Simulation summary

Boltzmann equation in r²SCAN predicts that CuHg2InS4 [I-4] (temperature: 300) has a mean ratio of phonon line width to phonon frequency at 300 K (DFT-BTE, r2SCAN) of 3.86 % and an off-diagonal share of the lattice thermal conductivity at 300 K from r2SCAN Boltzmann transport of 10.03 %.